- Mg5RhIn2 (I4/mmm): r²SCAN Rh 4d partial density of states at the Fermi level per eV per Rh atom 0.37, In 5s partial density of states at the Fermi level per eV per In atom 0.095, In 5p partial density of states at the Fermi level per eV per In atom 0.36
- CuPd3Zr8 (P4/mmm, No. 123): r²SCAN Zr 4d partial density of states at the Fermi level per eV per Zr atom 0.66, Pd 4d partial density of states at the Fermi level per eV per Pd atom 0.25, Cu 3d partial density of states at the Fermi level per eV per Cu atom 0.11
- HfRhPt6 (P4/mmm): r²SCAN Hf 5d partial density of states at the Fermi level per eV per Hf atom 0.16, Rh 4d partial density of states at the Fermi level per eV per Rh atom 1.70, Pt 5d partial density of states at the Fermi level per eV per Pt atom 0.77
- Ga2InPt8 (C2/m, No. 12): r²SCAN Pt 5d partial density of states at the Fermi level per eV per Pt atom 0.60, In 5s partial density of states at the Fermi level per eV per In atom 0.056, In 5p partial density of states at the Fermi level per eV per In atom 0.23, Ga 4s partial density of states at the Fermi level per eV per Ga atom 0.075, Ga 4p partial density of states at the Fermi level per eV per Ga atom 0.20
- La2Pd3PtSn4 (P-4m2, No. 115): r²SCAN La 5d partial density of states at the Fermi level per eV per La atom 0.86, La 4f partial density of states at the Fermi level per eV per La atom 0.10, Pd 4d partial density of states at the Fermi level per eV per Pd atom 0.25, Pt 5d partial density of states at the Fermi level per eV per Pt atom 0.39, Sn 5s partial density of states at the Fermi level per eV per Sn atom 0.053, Sn 5p partial density of states at the Fermi level per eV per Sn atom 0.45
- AgHfIn (Cmcm, No. 63): r²SCAN Hf 5d partial density of states at the Fermi level per eV per Hf atom 0.72, Ag 4d partial density of states at the Fermi level per eV per Ag atom 0.045, In 5s partial density of states at the Fermi level per eV per In atom 0.038, In 5p partial density of states at the Fermi level per eV per In atom 0.20
- Ca3Pt4Si4 (Immm): r²SCAN Ca 3d partial density of states at the Fermi level per eV per Ca atom 0.25, Pt 5d partial density of states at the Fermi level per eV per Pt atom 0.28, Si 3p partial density of states at the Fermi level per eV per Si atom 0.40
- BiLa2Ni4Sb3 (P-4m2, No. 115): r²SCAN La 5d partial density of states at the Fermi level per eV per La atom 0.42, La 4f partial density of states at the Fermi level per eV per La atom 0.085, Ni 3d partial density of states at the Fermi level per eV per Ni atom 0.52, Bi 6s partial density of states at the Fermi level per eV per Bi atom 0.028, Bi 6p partial density of states at the Fermi level per eV per Bi atom 0.26, Sb 5s partial density of states at the Fermi level per eV per Sb atom 0.027
- Au4Sn12Sr (Im-3, No. 204): r²SCAN Sr 4d partial density of states at the Fermi level per eV per Sr atom 0.17, Au 5d partial density of states at the Fermi level per eV per Au atom 0.031, Sn 5s partial density of states at the Fermi level per eV per Sn atom 0.032, Sn 5p partial density of states at the Fermi level per eV per Sn atom 0.41
- Pt9Sn2Y (P4/mmm, No. 123): r²SCAN Y 4d partial density of states at the Fermi level per eV per Y atom 0.12, Pt 5d partial density of states at the Fermi level per eV per Pt atom 0.52, Sn 5s partial density of states at the Fermi level per eV per Sn atom 0.048, Sn 5p partial density of states at the Fermi level per eV per Sn atom 0.12
- HgInSr3 (Cmcm, No. 63): r²SCAN Sr 4d partial density of states at the Fermi level per eV per Sr atom 0.55, Hg 5d partial density of states at the Fermi level per eV per Hg atom 0.021, In 5s partial density of states at the Fermi level per eV per In atom 0.019, In 5p partial density of states at the Fermi level per eV per In atom 1.01
- La2Pd2Pt5Sb (P4/mbm, No. 127): r²SCAN La 5d partial density of states at the Fermi level per eV per La atom 0.15, La 4f partial density of states at the Fermi level per eV per La atom 0.020, Pd 4d partial density of states at the Fermi level per eV per Pd atom 0.11, Pt 5d partial density of states at the Fermi level per eV per Pt atom 0.28, Sb 5s partial density of states at the Fermi level per eV per Sb atom 0.039, Sb 5p partial density of states at the Fermi level per eV per Sb atom 0.33
- V3PdPt4 (Pmmm): r²SCAN V 3d partial density of states at the Fermi level per eV per V atom 1.03, Pd 4d partial density of states at the Fermi level per eV per Pd atom 0.49, Pt 5d partial density of states at the Fermi level per eV per Pt atom 0.35
- Ge4La2NiPd3 (P-4m2, No. 115): r²SCAN La 5d partial density of states at the Fermi level per eV per La atom 0.77, La 4f partial density of states at the Fermi level per eV per La atom 0.093, Ni 3d partial density of states at the Fermi level per eV per Ni atom 0.91, Pd 4d partial density of states at the Fermi level per eV per Pd atom 0.28, Ge 4s partial density of states at the Fermi level per eV per Ge atom 0.059, Ge 4p partial density of states at the Fermi level per eV per Ge atom 0.46
- SrZr2Pt2 (I4/mmm): r²SCAN Sr 4d partial density of states at the Fermi level per eV per Sr atom 0.54, Zr 4d partial density of states at the Fermi level per eV per Zr atom 0.59, Pt 5d partial density of states at the Fermi level per eV per Pt atom 0.11
- Au2Ba5OPt (Cmc21, No. 36): r²SCAN Ba 5d partial density of states at the Fermi level per eV per Ba atom 0.52, Pt 5d partial density of states at the Fermi level per eV per Pt atom 0.048, Au 5d partial density of states at the Fermi level per eV per Au atom 0.020, O 2p partial density of states at the Fermi level per eV per O atom 0.048
- Pd4Sc5Zr (P4/mmm, No. 123): r²SCAN Sc 3d partial density of states at the Fermi level per eV per Sc atom 0.70, Zr 4d partial density of states at the Fermi level per eV per Zr atom 1.19, Pd 4d partial density of states at the Fermi level per eV per Pd atom 0.16
- Au5Zn7 (C2/m): r²SCAN Au 5d partial density of states at the Fermi level per eV per Au atom 0.056, Zn 3d partial density of states at the Fermi level per eV per Zn atom 0.005
- Y4Ni3Ag (Pmm2): r²SCAN Y 4d partial density of states at the Fermi level per eV per Y atom 0.84, Ni 3d partial density of states at the Fermi level per eV per Ni atom 0.33, Ag 4d partial density of states at the Fermi level per eV per Ag atom 0.042
- AuPtSr2 (P4/mmm, No. 123): r²SCAN Sr 4d partial density of states at the Fermi level per eV per Sr atom 0.58, Pt 5d partial density of states at the Fermi level per eV per Pt atom 0.096, Au 5d partial density of states at the Fermi level per eV per Au atom 0.031
- CrEu6S14Si2 (P3, No. 143): r²SCAN Eu 5d partial density of states at the Fermi level per eV per Eu atom 0.081, Eu 4f partial density of states at the Fermi level per eV per Eu atom 2.34, Cr 3d partial density of states at the Fermi level per eV per Cr atom 0.58, Si 3p partial density of states at the Fermi level per eV per Si atom 0.009, S 3p partial density of states at the Fermi level per eV per S atom 0.31
- Ag2RhSr6 (P21/c, No. 14): r²SCAN Sr 4d partial density of states at the Fermi level per eV per Sr atom 0.55, Rh 4d partial density of states at the Fermi level per eV per Rh atom 0.12, Ag 4d partial density of states at the Fermi level per eV per Ag atom 0.016
- AsBiY3 (Pnma, No. 62): r2SCAN+rVV10 Y 4d partial density of states at the Fermi level per eV per Y atom 0.95, Bi 6s partial density of states at the Fermi level per eV per Bi atom 0.008, Bi 6p partial density of states at the Fermi level per eV per Bi atom 0.048, As 4s partial density of states at the Fermi level per eV per As atom 0.010, As 4p partial density of states at the Fermi level per eV per As atom 0.060
- As2Eu4O (I4/mmm, No. 139): r2SCAN+rVV10 Eu 5d partial density of states at the Fermi level per eV per Eu atom 0.044, Eu 4f partial density of states at the Fermi level per eV per Eu atom 0.087, As 4s partial density of states at the Fermi level per eV per As atom 0.003, As 4p partial density of states at the Fermi level per eV per As atom 0.021, O 2p partial density of states at the Fermi level per eV per O atom 0.017